- hexagonal Mo₂GeB [P6₃/mmc, no. 194]: DFT-r2SCAN V_zz(Mo) 1.54 ×10²¹ V/m², asymmetry parameter of the electric field gradient at Mo 0.00, absolute value of eQV_zz/h at the molybdenum nucleus 0.819 MHz, max. NQR freq. (Mo) 0.246 MHz, V_zz(Ge) -10.2 ×10²¹ V/m², asymmetry parameter of the electric field gradient at Ge 0.00
- benitoite-type KCaP₃O₉: DFT-r2SCAN V_zz(K) 1.56 ×10²¹ V/m², asymmetry parameter of the electric field gradient at K 0.00, absolute value of eQV_zz/h at the potassium nucleus 2.27 MHz, max. NQR freq. (K) 1.14 MHz, V_zz(Ca) -0.38 ×10²¹ V/m², asymmetry parameter of the electric field gradient at Ca 0.00
- monoclinic MnPtAsO₆ [C2/c, no. 15]: r²SCAN+U V_zz(Mn) -3.98 ×10²¹ V/m², asymmetry parameter of the electric field gradient at Mn 0.44, absolute value of eQV_zz/h at the manganese nucleus 31.8 MHz, max. NQR freq. (Mn) 9.20 MHz, V_zz(As) 4.05 ×10²¹ V/m², asymmetry parameter of the electric field gradient at As 0.49
- trigonal magnesium tin vanadium chloride (MgSnVCl₆) [P3̄1c, no. 163]: r²SCAN+U V_zz(V) 0.085 ×10²¹ V/m², asymmetry parameter of the electric field gradient at V 0.00, absolute value of eQV_zz/h at the vanadium nucleus 0.107 MHz, max. NQR freq. (V) 0.023 MHz, V_zz(Cl) -8.42 ×10²¹ V/m², asymmetry parameter of the electric field gradient at Cl 0.61